| compound | symmetry | theory | result |
|---|---|---|---|
| Ag3Sn | Pm-3m, #221 | WC | cell volume 73.14 Å³; number of formula units Z 1 |
| Hf2MnIr | Fm-3m | PET-OMat-S (machine-learned potential) | unit cell volume 266.1 Å³; number of atoms in the cell 16; volume per atom 16.63 Å³ |
| Mg6Cd2CN | P4/mmm | SevenNet-0 (machine-learned potential) | volume of the conventional unit cell (Z = 1) 175.1 Å³ |
| Y2Mn2Fe15 | R-3m, #166 | r2SCAN | unit cell volume (hexagonal axes, 57 atoms) 797.4 Å³ |
| CaMgPdGa2 | Imm2, #44 | r2SCAN | volume of the unit cell 202.0 Å³; number of formula units Z 2 |
| Ba2CuAg3O4 | C2/m, #12 | HSE06 | unit cell volume (Z = 2) 366.1 Å³; volume per atom 18.31 Å³ |
| V2O5 | C2/m, #12 | HSE06+D3 | unit cell volume (Z = 2) 182.9 Å³; volume per atom 13.06 Å³ |
| Hf2ZrO6 | Immm, #71 | r2SCAN | conventional cell volume 193.5 Å³; number of atoms in the cell 18 |
| Mg(IO3)2 | P-3, #147 | HSE06+D3 | volume of the unit cell (Z = 1) 119.7 Å³ |
| (CH3NH3)2HgI4 | Cmce, #64 | HSE06+D3 | volume of the unit cell 1450 Å³; number of formula units Z 4; volume per atom 17.26 Å³ |
| KSi2P3 | C2/c, #15 | r2SCAN | volume of the conventional unit cell (Z = 16) 2172 Å³ |
| TiIn | Pmma, #51 | r2SCAN | unit cell volume (Z = 2) 76.65 Å³ |
| fluorite-type HgF2 | - | LDA | unit cell volume 158.0 Å³; number of atoms in the cell 12 |
| Li2Pb2Se3 | C2/m, #12 | PET-MAD-S 1.6 (machine-learned potential) | cell volume V 367.3 Å³; number of atoms in the cell 14 |
| CsLuP2O7 | P2_1/c, #14 | r2SCAN | volume of the unit cell (44 atoms) 718.5 Å³; volume per atom 16.33 Å³ |
| CeB4C2 | I4/mmm, #139 | PBE | conventional cell volume 118.4 Å³; number of atoms in the cell 14 |